Computed values

Aurivillius-phase SrBi2Nb2O9 (Cmc21, No. 36) was studied in PBE0, where its unit-cell volume (Z = 4) equals 781.2 Å³.
Within r²SCAN, Ba3NTe (Cmcm, No. 63) is found to have a unit-cell volume of 2110 Å³ and a number of atoms in the cell of 60.
Within PBEsol, InAl3Sb4 (Amm2, No. 38) is found to have a unit cell volume (16 atoms) of 489.0 Å³ and a volume per atom of 30.56 Å³.
Within HSE06, Ag4InGaO8 (I-4) is found to have a cell volume of 332.4 Å³, a number of formula units Z of 2 and a volume per atom of 11.87 Å³.
Within revPBE, Cd5Sn (R32, No. 155) is found to have a unit cell volume (hexagonal axes) of 451.2 Å³, a number of formula units Z of 3 and a volume per atom of 25.06 Å³.
Within CHGNet 0.3.0 (machine-learned potential), VIr3 (I4/mmm) is found to have a unit cell volume (Z = 2) of 112.6 Å³.
MnTiVO4 (Cm) was studied in PBEsol (remark: not the ground state), where its volume of the conventional unit cell equals 142.6 Å³ and its number of atoms in the cell equals 14.
Within PET-OMat-S (machine-learned potential), MgY (P-6m2, No. 187) is found to have a cell volume V (Z = 3) of 170.8 Å³.
Th2AlBi (Fm-3m) was studied in r²SCAN, where its volume of the conventional unit cell equals 461.0 Å³ and its number of atoms in the cell equals 16.
Within LDA, L21 NbRu2Al is found to have a volume of the conventional unit cell of 225.4 Å³, a number of formula units Z of 4 and a volume per atom of 14.09 Å³.
KCuMoN2 (P-4m2) was studied in PET-OMAD-S (machine-learned potential), where its unit cell volume equals 80.79 Å³ and its number of atoms in the cell equals 5.
VNbO4 (F222) was studied in PET-OMat-S (machine-learned potential), where its volume of the unit cell equals 310.0 Å³ and its number of formula units Z equals 4.
Within r²SCAN, Sn2Pb2Se3Te (P4/mmm, No. 123) is found to have a unit cell volume of 239.2 Å³ and a number of formula units Z of 1.
Dy2CdO4 (Fd-3m, No. 227) was studied in r²SCAN, where its conventional cell volume (Z = 8) equals 864.1 Å³.
Li2ZnSiS4 (I-42m, No. 121) was studied in vdW-DF2, where its unit cell volume equals 323.2 Å³, its number of formula units Z equals 2 and its volume per atom equals 20.20 Å³.
AgTeF5 (C2/c, No. 15) was studied in r²SCAN, where its volume of the conventional unit cell (Z = 4) equals 499.8 Å³.
Hf5TiC6 (C2/m, No. 12) was studied in r²SCAN, where its unit cell volume equals 291.1 Å³ and its number of formula units Z equals 2.
hcp Ti was studied in PW91, where its cell volume V equals 34.45 Å³ and its number of atoms in the cell equals 2.
Within LDA, Au5PdSn2 (Pmm2, No. 25) is found to have a cell volume of 142.0 Å³, a number of atoms in the cell of 8 and a volume per atom of 17.75 Å³.
Sc3Ru2Au (P4/mmm, No. 123) was studied in LDA, where its volume of the conventional unit cell equals 98.01 Å³, its number of atoms in the cell equals 6 and its volume per atom equals 16.34 Å³.
Within r²SCAN+U, Ni3GeO5 (P-1, No. 2) is found to have a cell volume (Z = 4) of 354.2 Å³ and a volume per atom of 9.840 Å³.
Within r²SCAN+rVV10, K3MgH5 (I4/mcm, No. 140) is found to have a cell volume of 653.0 Å³ and a number of atoms in the cell of 36.
Within r²SCAN, LiSnP (P63mc, No. 186) is found to have a unit cell volume (Z = 2) of 124.6 Å³.
PtSi2O6 (P-1, No. 2) was studied in r²SCAN, where its unit cell volume equals 228.1 Å³ and its number of atoms in the cell equals 18.
Al2GaB3N6 (P31m, No. 157) was studied in PBEsol, where its cell volume equals 99.79 Å³ and its number of atoms in the cell equals 12.
rutile TiO2 (P42/mnm, No. 136) was studied in SevenNet-0+D3(BJ) (machine-learned potential), where its unit cell volume equals 63.03 Å³ and its number of atoms in the cell equals 6.
Within PBE, BaSrBi3Sb3 (P-4m2) is found to have a cell volume V (8 atoms) of 257.6 Å³.
Ca17PbO18 (P4/mmm) was studied in HSE06, where its unit-cell volume (36 atoms) equals 505.8 Å³.
Within r²SCAN, FeCo4Al3 (P4/mmm, No. 123) is found to have a volume of the conventional unit cell of 91.44 Å³ and a number of atoms in the cell of 8.
Ga2SnO4 (Ama2, No. 40) was studied in r²SCAN, where its cell volume equals 417.5 Å³, its number of atoms in the cell equals 28 and its volume per atom equals 14.91 Å³.
Within PBEsol, B2PAs (I-42d, No. 122) is found to have a volume of the conventional unit cell of 200.6 Å³ and a number of formula units Z of 4.
VNb5N6 (P-62m, No. 189) was studied in HSEsol, where its cell volume V equals 119.5 Å³ and its number of atoms in the cell equals 12.